With r²SCAN, we obtain for lutetium oxyhydride (LuHO) (space group P4/nmm) a unit cell volume (6 atoms) of 59.52 Å³ and a volume per atom of 9.920 Å³.
Calculations on corundum-type Ti2O3 (space group R-3c) with MACE-MPA-0 (machine-learned potential) yield a unit cell volume (hexagonal axes) of 316.8 Å³ and a number of formula units Z of 6.
Calculations on CaCo6As4 (space group P-6m2) with r²SCAN yield a unit cell volume of 146.2 Å³, a number of atoms in the cell of 11 and a volume per atom of 13.29 Å³.
With PBEsol, we obtain for In$_{4}$AsP$_{3}$S$_{8}$Se$_{8}$ (space group C2) a volume of the conventional unit cell (Z = 2) of 1241 Å³ and a volume per atom of 25.86 Å³.
With MACE-MPA-0 (machine-learned potential), we obtain for Mg2HgZnO4 (space group P4mm) a unit cell volume of 94.64 Å³ and a number of atoms in the cell of 8.
With PBE+D3(BJ), we obtain for Nb2Mo2SSe7 (space group P3m1) a cell volume (12 atoms) of 241.4 Å³ and a volume per atom of 20.12 Å³.
With PBEsol, we obtain for Ta$_{3}$NiO$_{8}$ (space group Cm) a unit cell volume (24 atoms) of 310.7 Å³.
With HSEsol, we obtain for C15 NbCo$_{2}$ a unit cell volume (Z = 8) of 317.0 Å³ and a volume per atom of 13.21 Å³.
With WC, we obtain for RbAlAsH (space group R3m) a unit cell volume (hexagonal axes, Z = 3) of 273.8 Å³ and a volume per atom of 22.82 Å³.
With revPBE, we obtain for K$_{5}$NCl$_{2}$ (space group P4/mmm) a unit cell volume of 278.4 Å³ and a number of formula units Z of 1.
Calculations on KTaO3 (space group Fd-3m) with r²SCAN yield a volume of the unit cell of 1184 Å³ and a number of atoms in the cell of 80.
With PET-OMat-S (machine-learned potential), we obtain for B$_{4}$P$_{3}$Sb (space group Amm2) a unit cell volume of 213.2 Å³ and a number of formula units Z of 2.
With r²SCAN, we obtain for YSc$_{2}$In$_{3}$S$_{6}$ (space group C2/m) a cell volume V (24 atoms) of 568.2 Å³.
With r²SCAN, we obtain for Sc2Cr3O12 (space group Pbcn) a unit cell volume of 1102 Å³ and a number of atoms in the cell of 68.
Calculations on fluorite-type lutetium dihydride (space group Fm$\bar{3}$m) with PBEsol yield a unit cell volume of 122.3 Å³ and a number of atoms in the cell of 12.
Calculations on lithium scandate (LiScO$_{2}$) (space group I4$_{1}$/amd) with r²SCAN yield a unit cell volume of 162.7 Å³ and a number of formula units Z of 4.
With PET-OMat-S (machine-learned potential), we obtain for FeCo$_{2}$Al$_{3}$ (space group P4/mmm) a unit cell volume (6 atoms) of 69.95 Å³.
With r²SCAN+rVV10, we obtain for RbCuO$_{2}$ (space group Pmmm) a unit cell volume of 61.16 Å³ and a number of atoms in the cell of 4.
With optB88-vdW, we obtain for Ba$_{2}$MgH$_{6}$ (space group Fm$\bar{3}$m) a unit cell volume (36 atoms) of 531.9 Å³.
With r²SCAN, we obtain for LuInO$_{3}$ (space group P6$_{3}$cm) a unit cell volume of 405.9 Å³ and a number of formula units Z of 6.
Calculations on CsAuSiTe$_{3}$ (space group P2$_{1}$3) with r²SCAN+rVV10 yield a cell volume (Z = 12) of 2576 Å³.
Calculations on Li$_{2}$PdIn (space group F$\bar{4}$3m) with rev-vdW-DF2 yield a unit-cell volume (16 atoms) of 261.2 Å³.
Calculations on Cr$_{4}$PtGaS$_{8}$ (space group F$\bar{4}$3m) with PET-OMat-S (machine-learned potential) yield a cell volume V of 999.9 Å³, a number of formula units Z of 4 and a volume per atom of 17.85 Å³.
Calculations on chalcopyrite zinc tin arsenide with r²SCAN+rVV10 yield a unit cell volume of 399.5 Å³ and a number of atoms in the cell of 16.